- C12O12Ru4S4 in I-43m: DFT (LDA) calculated VBM–CBM gap 2.29 eV
- Sc5BiSb4 in Immm: r2SCAN+rVV10 calculated VBM–CBM gap 0.00 eV
- Li2ScTlS2Se2 in P1: DFT-HSE06 calculated VBM–CBM gap 2.52 eV
- C6H6O7 in P212121, at 1 GPa: GW (G0W0 from r2SCAN) calculated VBM–CBM gap 7.96 eV
- CaHg2O2 in R-3m: DFT-HSE06 calculated VBM–CBM gap 2.22 eV
- PdTl2F6 in Fm-3m, -0.75% uniaxial strain along [110]: DFT (LDA) calculated VBM–CBM gap 1.23 eV
- PtRh3(100) surface in I4/mmm, 3.8 Å film: BEEF-vdW calculated VBM–CBM gap 0.00 eV
- RbPuIrO6 in C2/m: DFT-HSE06 calculated VBM–CBM gap 0.00 eV
- O4RuTa in I4_1md: DFT-HSE06 (remark: doubtful) calculated VBM–CBM gap 1.55 eV
- Bi3CuGd5 in P6_3/mcm: r2SCAN+rVV10 calculated VBM–CBM gap 0.00 eV
- C14H16CuN2O6 in P2_1/c: r2SCAN+rVV10 calculated VBM–CBM gap 1.73 eV
- MgSn4As5 in P3m1: DFT-HSE06 calculated VBM–CBM gap 0.00 eV
- MgN6Zr5 in C2/m: DFT-PBEsol calculated VBM–CBM gap 0.00 eV
- CuH4O12S2Tb2 in P2_1/c: DFT-HSE06 (remark: 4f levels left out) calculated VBM–CBM gap 4.44 eV
- GeInO3 in P-31m: PBE0-1/3 calculated VBM–CBM gap 4.27 eV
- CuPdSb4 in P2_1/c: DFT-r2SCAN calculated VBM–CBM gap 0.00 eV
- Li2O15P2U3 in I4_1/amd: DFT-r2SCAN calculated VBM–CBM gap 2.69 eV
- CeCl6KRb2 in P2_1/c: DFT-HSE06 calculated VBM–CBM gap 4.87 eV
- F6InSb in C2/m, +2.25% shear strain between [100] and [010]: DD-RSH-CAM+SOC (remark: doubtful: the cells may differ in a second way, such as a distortion that only some of them made, so their differences needn't come from the stated change) calculated VBM–CBM gap 6.55 eV
- HIPbSe in P6_3mc: DFT-HSE06 calculated VBM–CBM gap 2.37 eV
- zinc-blende MgSe in F-43m: GW (G0W0 from r2SCAN) calculated VBM–CBM gap 4.63 eV [expt.: band gap 4.0 eV (zincblende)]
- As2Cd in I4_122, +1.6% biaxial strain in the (100) plane, other dimensions held: HSEsol calculated VBM–CBM gap 0.73 eV [expt.: unstrained As2Cd (I4122): band gap 1.0 eV (298 K)]
- NbRb2Se3 in P-1: DFT-HSE06 calculated VBM–CBM gap 1.90 eV
- GeTe in Pnma: DFT-HSE06 calculated VBM–CBM gap 0.54 eV [expt.: GeTe (R3m): optical gap 0.8 eV (crystalline, approximate absorption edge, probably Burstein-shifted above the true gap)]
- C5H9N2O8Tb in C222_1: DFT-HSE06 (remark: 4f levels left out) calculated VBM–CBM gap 6.37 eV
- AuIn2NiPd(11-20) surface in P3m1, 4.3 Å film: DFT-HSE06 calculated VBM–CBM gap 0.00 eV
- AsCCrNa2O7 in P2_1/m: r2SCAN+U calculated VBM–CBM gap 3.48 eV
- Bi2ClRhS4 in C2/m: DFT-HSE06 calculated VBM–CBM gap 1.35 eV
- AuRb2S4Ta in Fddd: DFT-HSE06 calculated VBM–CBM gap 2.73 eV
- C14H20ClIrN2S in P-1: DFT-HSE06 calculated VBM–CBM gap 3.06 eV
- perovskite F3KZn in Pm-3m: DFT-HSE06 calculated VBM–CBM gap 6.36 eV
- H6OsTh in R-3m: DFT-HSE06 calculated VBM–CBM gap 3.21 eV